First-principles data

Ca₂SBr₂ in No. 166
functional: r2SCAN+rVV10
S 3p orbital occupancy per atom: 5.4
centroid of the occupied S 3p PDOS (E_VBM = 0): -1.09 eV
Br 4p orbital occupancy per atom: 5.7
centroid of the occupied Br 4p PDOS (E_VBM = 0): -1.53 eV

Pd4SnSb in Pnma
functional: DFT (r2SCAN)
Pd 4d orbital occupancy per atom: 9.4
barycentre of the filled part of the Pd 4d band referenced to the Fermi energy: -3.26 eV
Sn 5s orbital occupancy per atom: 1.4
barycentre of the filled part of the Sn 5s band referenced to the Fermi energy: -8.17 eV
Sn 5p orbital occupancy per atom: 2.6
barycentre of the filled part of the Sn 5p band referenced to the Fermi energy: -3.99 eV